When copper aluminum telluride [I-42d, #122] is calculated with r2SCAN, the bulk modulus is 56 GPa.

When Zn<sub>2</sub>Ga<sub>2</sub>O<sub>5</sub> [R3m, #160] (-1.5% equibiaxial strain in (10-10)) is calculated with PBEsol (remark: without LO-TO splitting), the top optical phonon is 676 cm-1.

We ran r²SCAN+rVV10 on C<sub>4</sub>H<sub>2</sub>O<sub>4</sub>N<sub>2</sub> [P2<sub>1</sub>/c, #14] and found that its bulk modulus is 25 GPa.

When Na<sub>4</sub>NpO<sub>5</sub> [I4/m, #87] is calculated with LDA+U, the largest spin moment on one atom is 0.988 μB.

We ran r2SCAN on the (111) surface of TbCu4Ag [F-43m] (ending in 3 Cu over Ag and, on the other side, ending in Tb over Cu) and found that its mean surface energy is 1.51 J/m² and its mean tensile surface stress averaged over directions is 1.5 N/m.

We ran r2SCAN on Ru<sub>2</sub>FeSn [Fm-3m, #225] and found that its interband ε2 (3 eV) is 15 and its interband ε2 (5 eV) is 6.5.

We ran r2SCAN on Au<sub>2</sub>Ge [Pbcn, #60] and found that its calculated band gap with spin-orbit coupling is 0.00 eV.

We ran r2SCAN on aluminum oxide [C2/c, #15] and found that its mean Bader basin volume (Al) is 3.3 Å³ and its mean Bader basin volume (O) is 13.2 Å³.

When stibiocolumbite (NbSbO<sub>4</sub>) is calculated with r2SCAN, the electron mass (along b) is 3.0 m_e, the electron mass (along c) is 5.0 m_e and the electron mass (along a) is 7.2 m_e.

When C<sub>2</sub>H<sub>9</sub>Ag<sub>2</sub>N<sub>2</sub>S<sub>3</sub>Sb [Pc, #7] is calculated with r²SCAN+rVV10 and r²SCAN, the strongest Raman line is 331 cm-1, the strongest Raman line percent of area is 31, the strongest Raman line efficiency is 1300 ×10⁻⁹ per cm per sr, the total Raman efficiency is 4200 ×10⁻⁹ per cm per sr and the mean electronic permittivity is 4.79.

When the (110) NaCl-type tin monoselenide surface (6.3 Å slab) is calculated with revTPSS, the work function is 4.20 eV. In experiments on SnSe (Pnma), the work function is 3.9 eV.

We ran HSE06 on BaCaIrAgN [Imma, #74] (-0.5% equibiaxial strain in (001)) and found that its volume is 22.4 Å³/atom.